Simulation summary

Calculations on CaO<sub>6</sub>SnTe (No. 149) with GGA-PBEsol yield a unit cell volume of 121.4 Å³ and a number of formula units Z of 1. Calculations on F<sub>7</sub>FeNaNi (No. 15) with r²SCAN+U yield a conventional cell volume of 538.4 Å³ and a number of atoms in the cell of 40. With GGA-PBE, we obtain for LaNbO<sub>4</sub> (lanthanum niobate) (No. 115) a volume of the conventional unit cell (Z = 1) of 76.99 Å³. With r²SCAN, we obtain for BK<sub>2</sub>O<sub>3</sub> (No. 194) a conventional cell volume (12 atoms) of 206.6 Å³. Calculations on Al<sub>3</sub>NbPd<sub>6</sub>Ta<sub>2</sub> (No. 65) with HISS+SOC yield a unit-cell volume (Z = 2) of 359.0 Å³. With r²SCAN, we obtain for As<sub>5</sub>Li<sub>6</sub>O<sub>24</sub>SbZn<sub>6</sub> (No. 1) a cell volume (42 atoms) of 544.3 Å³. Calculations on CoAl (cobalt aluminide) (No. 166) with GGA-PBE yield a volume of the conventional unit cell (hexagonal axes, Z = 6) of 155.8 Å³ and a volume per atom of 12.98 Å³. Calculations on Ni4MnCu3 (Fmm2) with r²SCAN yield a volume of the unit cell of 359.9 Å³ and a number of formula units Z of 4.